| formula | symmetry | system | theory | result |
|---|---|---|---|---|
| orthorhombic Mg3NbN3 | Cmcm | - | LDA+SOC | maximum zone-centre vibrational frequency of the computational cell 835.0 1/cm |
| cubic NbPtGa | F-43m | 300 K | r2SCAN meta-GGA | 50% quantile of the κ_L-weighted phonon frequency distribution 71 1/cm; 90% quantile of the κ_L-weighted phonon frequency distribution 147 1/cm |